Simulation summary

Calculations on fluorite ceria with SevenNet-0 (machine-learned potential) yield a unit-cell volume of 163.2 Å³, a number of atoms in the cell of 12 and a volume per atom of 13.60 Å³. Calculations on TiGeO4 in Pnc2 with GGA-PBEsol yield a unit-cell volume of 117.0 Å³ and a number of formula units Z of 2. Calculations on Ca₇Ge₃N₂ in #139 with r²SCAN yield a unit cell volume (24 atoms) of 561.6 Å³ and a volume per atom of 23.40 Å³. With PET-OMat-S (machine-learned potential), we obtain for NbCoC₂ (niobium cobalt carbide) in #123 a volume of the unit cell (4 atoms) of 40.57 Å³. Calculations on CaBAsO₅ in #152 with r²SCAN yield a cell volume V (Z = 3) of 277.6 Å³. With r²SCAN, we obtain for magnesiochromite (magnesium chromite) a volume of the conventional unit cell of 578.5 Å³ and a number of formula units Z of 8. With r2SCAN+U, we obtain for fergusonite cerium niobate a unit cell volume of 328.3 Å³ and a number of formula units Z of 4. With GGA-PBE, we obtain for AuZn3 in Pm-3m a cell volume of 62.05 Å³ and a number of formula units Z of 1. With rev-vdW-DF2, we obtain for Ti₂Sn₃S₆Se₄ in #156 a unit-cell volume of 342.4 Å³ and a number of atoms in the cell of 15. Calculations on LiCo₃O₆ (lithium cobalt oxide) in #12 with vdW-DF-C09 yield a volume of the unit cell (Z = 2) of 192.0 Å³. With GGA-PBEsol, we obtain for Hf₄AuGaN₂ (hafnium gold gallium nitride) in #187 a conventional cell volume (Z = 1) of 122.7 Å³. With r2SCAN+rVV10, we obtain for Rb₂Ga₂Te₃ (rubidium gallium telluride) in #12 a unit cell volume of 1007 Å³ and a number of atoms in the cell of 28.